Simulation summary

Calculations on a-Si<sub>19.1</sub>Sr<sub>10.3</sub>Al<sub>8.8</sub>O<sub>61.8</sub> with r2SCAN+rVV10 (remark: a learned potential made the glass) yield a harmonic heat capacity (100 K) of 0.250 J/(g K), a harmonic heat capacity (150 K) of 0.370 J/(g K), a harmonic heat capacity (200 K) of 0.467 J/(g K), a harmonic heat capacity (250 K) of 0.547 J/(g K), a harmonic heat capacity (300 K) of 0.612 J/(g K) and a harmonic heat capacity (400 K) of 0.707 J/(g K).

With DFT-r2SCAN, we obtain for cobalt-tantalum-iron-boron metallic glass (72 at.% Co, 11 at.% Ta, 10 at.% Fe and 7 at.% B) (remark: a learned potential made the glass) a harmonic heat capacity (100 K) of 0.194 J/(g K), a harmonic heat capacity (150 K) of 0.261 J/(g K), a harmonic heat capacity (200 K) of 0.296 J/(g K), a harmonic heat capacity (250 K) of 0.316 J/(g K), a harmonic heat capacity (300 K) of 0.329 J/(g K) and a harmonic heat capacity (400 K) of 0.343 J/(g K).

Calculations on a-Zr<sub>16.7</sub>La<sub>9.1</sub>Si<sub>4.9</sub>Ti<sub>4.2</sub>O<sub>65.2</sub> with r2SCAN+rVV10 (remark: a learned potential made the glass) yield a harmonic heat capacity (100 K) of 0.185 J/(g K), a harmonic heat capacity (150 K) of 0.281 J/(g K), a harmonic heat capacity (200 K) of 0.354 J/(g K), a harmonic heat capacity (250 K) of 0.409 J/(g K), a harmonic heat capacity (300 K) of 0.449 J/(g K) and a harmonic heat capacity (400 K) of 0.501 J/(g K).

Calculations on amorphous Ge23Sb23Se54 with r2SCAN+rVV10 (remark: a learned potential made the glass) yield a harmonic heat capacity (500 K) of 0.281 J/(g K) and a harmonic heat capacity (600 K) of 0.282 J/(g K).

Calculations on a-Si<sub>19.5</sub>La<sub>14.4</sub>B<sub>2.2</sub>O<sub>63.9</sub> with r2SCAN+rVV10 (remark: a learned potential made the glass) yield a harmonic heat capacity (500 K) of 0.577 J/(g K) and a harmonic heat capacity (600 K) of 0.606 J/(g K).

With r2SCAN+rVV10, we obtain for amorphous Ge50Sb10Sn5Te35 (remark: a learned potential made the glass) a harmonic heat capacity (500 K) of 0.248 J/(g K) and a harmonic heat capacity (600 K) of 0.249 J/(g K).

Calculations on a-La<sub>27.6</sub>Al<sub>14.2</sub>O<sub>48.8</sub>N<sub>9.3</sub> with r2SCAN+rVV10 (remark: a learned potential made the glass) yield a harmonic heat capacity (500 K) of 0.440 J/(g K) and a harmonic heat capacity (600 K) of 0.453 J/(g K).

With DFT-r2SCAN, we obtain for nickel-tantalum-aluminum-phosphorus metallic glass (80 at.% Ni, 9 at.% Ta, 5 at.% Al and 6 at.% P) (remark: a learned potential made the glass; some cells are partly ordered) a harmonic heat capacity (100 K) of 0.205 J/(g K), a harmonic heat capacity (150 K) of 0.274 J/(g K), a harmonic heat capacity (200 K) of 0.311 J/(g K), a harmonic heat capacity (250 K) of 0.331 J/(g K), a harmonic heat capacity (300 K) of 0.344 J/(g K) and a harmonic heat capacity (400 K) of 0.357 J/(g K).

Calculations on amorphous germanium-tellurium-selenium (22 at.% Ge, 55 at.% Te and 23 at.% Se) with r2SCAN+rVV10 (remark: a learned potential made the glass) yield a harmonic heat capacity (100 K) of 0.183 J/(g K), a harmonic heat capacity (150 K) of 0.209 J/(g K), a harmonic heat capacity (200 K) of 0.221 J/(g K), a harmonic heat capacity (250 K) of 0.227 J/(g K), a harmonic heat capacity (300 K) of 0.230 J/(g K) and a harmonic heat capacity (400 K) of 0.234 J/(g K).

With r2SCAN+rVV10, we obtain for amorphous Hf64Al18Zr18 oxide (remark: a learned potential made the glass) a harmonic heat capacity (100 K) of 0.127 J/(g K), a harmonic heat capacity (150 K) of 0.195 J/(g K), a harmonic heat capacity (200 K) of 0.250 J/(g K), a harmonic heat capacity (250 K) of 0.292 J/(g K), a harmonic heat capacity (300 K) of 0.323 J/(g K) and a harmonic heat capacity (400 K) of 0.363 J/(g K).

With r2SCAN+rVV10, we obtain for a-Si<sub>35.6</sub>O<sub>50.9</sub>N<sub>13.5</sub> (remark: a learned potential made the glass) a harmonic heat capacity (500 K) of 0.967 J/(g K) and a harmonic heat capacity (600 K) of 1.03 J/(g K).

With r2SCAN+rVV10, we obtain for a-In<sub>36.7</sub>Mg<sub>4.1</sub>O<sub>59.2</sub> (remark: a learned potential made the glass) a harmonic heat capacity (100 K) of 0.168 J/(g K), a harmonic heat capacity (150 K) of 0.246 J/(g K), a harmonic heat capacity (200 K) of 0.305 J/(g K), a harmonic heat capacity (250 K) of 0.347 J/(g K), a harmonic heat capacity (300 K) of 0.376 J/(g K) and a harmonic heat capacity (400 K) of 0.413 J/(g K).